Calculated properties

lanthanum nickel telluride (La2Ni2Te5) in C2 by r2SCAN+rVV10 → density 6.90 g/cm³, energy above competing phases 141 meV/atom, cohesive energy 4.42 eV/atom, states at Fermi level 0.46 per eV per atom